First-principles data

compound	space group	theory	magnetic moment [μB/formula unit]
hexagonal NbSnS$_{2}$	P6$_{3}$/mmc	r2SCAN+rVV10	0.00